| Crystal | Space group | Method | Result |
|---|---|---|---|
| ScYO₃ | R3̄ | mBEEF | unit-cell volume (hexagonal axes) 397.6 Å³; number of atoms in the cell 30 |
| Ag2AsS3 | Imm2 | SG4 | unit cell volume (Z = 2) 256.7 Å³; volume per atom 21.39 Å³ |